Sr$_3$Pt$_7$B$_2$ (space group R$\bar{3}$m) | r2SCAN | volume: 17 Å^3/atom